Computed values

Q: What does r²SCAN+rVV10 give for a neutral vacancy on the Zr sublattice (VZr) in Tl2Cu2Zr3Se8 in C2/m, #12?
A: The net magnetic moment of the vacancy supercell relative to the pristine supercell is 0.00 μ_B.